Calculated properties

Formula & Symmetry & Case & Method & Remark & Result \\
\hline
Cr3Rh2O12 & R-3 & - & r²SCAN+U & - & computed Kane energy parameter of the lowest vertical band-to-band transition 0.02 eV; computed offset of the absorption edge above E$_{g}$ 0.03 eV; Δn at 589 nm 0.216; refractive index n (λ = 589 nm) 2.80 \\
RuMg$_{23}$Y$_{6}$ & Fm-3m & - & r²SCAN & - & first-neighbor distance r(Y–Ru) 2.75 Å; Mg–Mg nearest-neighbor distance 2.92 Å \\
chalcopyrite silver indium selenide & I-42d & indium vacancy, in the growth that favours it most & r²SCAN+rVV10 with HSE06 band edges & - & formation energy with the Fermi level at midgap 2.16 eV \\
hexagonal C (0001)/tetragonal Bi$_{2}$O$_{2}$Se (112) & - & - & r²SCAN+rVV10 & this method failed a lab check: work of separation & W$_{sep}$ 0.35 J m-2 \\